Hf2Pd in I4/mmm by r2SCAN+rVV10 -> cell volume V 113.9 Å³, number of formula units Z 2
CoNiCu2 in Pmmm by EAM (force field) -> cell volume (4 atoms) 45.54 Å³, volume per atom 11.38 Å³
MgZnS2 in P-4m2 by B3LYP -> volume of the unit cell 87.96 Å³, number of formula units Z 1
InAl2P2Sb in I-4m2 by rSCAN -> volume of the conventional unit cell 298.5 Å³, number of atoms in the cell 12